DFT results

RPBE predicts that a (114) slab of NbRh4In3 (I4/mmm, #139) has an adsorption energy of O by RPBE of -0.69 eV. RPBE predicts that a (10-11) slab of SrIr2O6 (P-31m, #162) (slab: large) has an adsorption energy of O by RPBE of 1.54 eV. RPBE predicts that a (0001) slab of D019 WIr3 has an adsorption energy of O by RPBE of -0.70 eV, an adsorption energy of N by RPBE of -0.41 eV and an adsorption energy of N less that of O by RPBE of 0.295 eV.